Q: What does r2SCAN+D3(BJ) give for TiMoS$_{4}$ (Cm, monoclinic)?
A: The cell volume V (Z = 2) is 218.3 Å³.

Q: What does r2SCAN give for Sr$_{2}$BC$_{3}$N$_{3}$ (Pm, monoclinic)?
A: The cell volume V is 155.5 Å³, the number of atoms in the cell is 9 and the volume per atom is 17.28 Å³.

Task: estimate the PBEsol result for ordered In$_{2.5}$Al$_{0.5}$N$_{2}$As (P3m1, trigonal).
Answer: cell volume V 219.1 Å³ and number of atoms in the cell 12

Q: What does HSE06 give for CuScS2 (P3m1)?
A: The cell volume V (Z = 1) is 73.64 Å³.